* Ho2O2(CN2) (P-3m1): r²SCAN Cv(50 K) 21.7 J/(mol K), Cv(100 K) 57.4 J/(mol K), Cv(200 K) 102.9 J/(mol K), Cv(298 K) 126.0 J/(mol K), Cv(600 K) 153.3 J/(mol K), Cv(1000 K) 164.5 J/(mol K)
* Ba3Sr2CaO6 (C2/m): r²SCAN Cv(50 K) 76 J/(mol K), Cv(100 K) 169 J/(mol K), Cv(200 K) 248 J/(mol K), Cv(298 K) 274 J/(mol K), Cv(600 K) 293 J/(mol K), Cv(1000 K) 296 J/(mol K)
* YAlS3 (Pnma): r²SCAN Cv(50 K) 21.0 J/(mol K), Cv(100 K) 59.0 J/(mol K), Cv(200 K) 98.5 J/(mol K), Cv(298 K) 111.5 J/(mol K), Cv(600 K) 121.0 J/(mol K), Cv(1000 K) 123.5 J/(mol K)
* ZnO (R3m): r²SCAN Cv(50 K) 8.0 J/(mol K), Cv(100 K) 18.0 J/(mol K), Cv(200 K) 32.2 J/(mol K), Cv(298 K) 39.8 J/(mol K), Cv(600 K) 47.0 J/(mol K), Cv(1000 K) 48.8 J/(mol K); vs expt.: ZnO (wurtzite, P63mc): heat capacity = 40.2 J/(mol K) (298 K)
* double perovskite Sr2MnUO6: r2SCAN+U Cv(50 K) 44 J/(mol K), Cv(100 K) 107 J/(mol K), Cv(200 K) 179 J/(mol K), Cv(298 K) 210 J/(mol K), Cv(600 K) 238 J/(mol K), Cv(1000 K) 245 J/(mol K)
* Mn2FeWO6 (P1): r2SCAN+U Cv(50 K) 33 J/(mol K), Cv(100 K) 88 J/(mol K), Cv(200 K) 161 J/(mol K), Cv(298 K) 197 J/(mol K), Cv(600 K) 233 J/(mol K), Cv(1000 K) 243 J/(mol K)
* Na2Ni(SeO4)2·2H2O (P-1): r2SCAN+U Cv(50 K) 57 J/(mol K), Cv(100 K) 141 J/(mol K), Cv(200 K) 245 J/(mol K), Cv(298 K) 306 J/(mol K), Cv(600 K) 388 J/(mol K), Cv(1000 K) 424 J/(mol K)
* FeZrF6 (P-1): r2SCAN+U Cv(50 K) 44.0 J/(mol K), Cv(100 K) 95.2 J/(mol K), Cv(200 K) 147.2 J/(mol K), Cv(298 K) 170.4 J/(mol K), Cv(600 K) 191.2 J/(mol K), Cv(1000 K) 196.0 J/(mol K)